First-principles data

Q: What does r2SCAN meta-GGA give for tetragonal Pt₄PdCoFe₂ (space group No. 99)?
A: The Bader volume averaged over Fe sites is 9.9 Å3, the Bader volume averaged over Co sites is 9.9 Å3, the Bader volume averaged over Pd sites is 14.3 Å3 and the Bader volume averaged over Pt sites is 17.1 Å3.